CoAuAg2 (space group R3m); SOGGA (remark: another spin order may be lower); net magnetic moment: 1.74 μB per formula unit
tetragonal Hf₂Zr₂O (space group P4/mmm); r2SCAN+rVV10; net magnetic moment: 0.00 μB per formula unit